DFT results

Within r2SCAN meta-GGA, PbSi₂CGe₂ (No. 156) (+3% biaxial strain in the (11-20) plane, other dimensions held) is found to have a lowest Γ-point phonon frequency excluding acoustic modes (imaginary reported as negative) of 61.42 cm^-1.
Within r2SCAN meta-GGA, Mg₃MoP₄ (No. 31) (+1% uniaxial strain along [100], other dimensions held) is found to have a lowest Γ-point phonon frequency excluding acoustic modes (imaginary reported as negative) of 65.14 cm^-1.